PbSrHf2O6 (P4/mmm) / PBEsol / unit cell volume (10 atoms) 139.8 Å³
K4Mn3O6 (P-1) / PBE+U / unit cell volume (Z = 1) 248.2 Å³
Sn2Ge2O7 (P-1) / r2SCAN / unit cell volume (44 atoms) 599.7 Å³
AgMgGa2Ge2 (P3m1) / PBEsol (remark: doubtful: the k-mesh, or the interpolation on it, may be too coarse) / unit cell volume (Z = 1) 113.2 Å³
SrGa2O4 (Pnma) / HSE06 / unit cell volume (28 atoms) 306.7 Å³
MgRhCu2 (F-43m) / r2SCAN / unit cell volume (Z = 4) 211.8 Å³ / volume per atom 13.24 Å³
Pd2AuIn (P4/mmm) / PET-OMat-S (machine-learned potential) / unit cell volume 68.43 Å³ / number of atoms in the cell 4
zinc-blende BeS / r2SCAN / unit cell volume 115.4 Å³ / number of formula units Z 4 / volume per atom 14.43 Å³
NdPO4 (P2_1/c) / MS2 / unit cell volume 291.4 Å³ / number of atoms in the cell 24
AuO (P4_2/mmc) / PBEsol / unit cell volume (Z = 2) 59.48 Å³
La2AlGe6 (C2/m) / r2SCAN / unit cell volume 792.7 Å³ / number of formula units Z 4
La6As2SbP3 (C2/m) / r2SCAN / unit cell volume 713.9 Å³ / number of atoms in the cell 24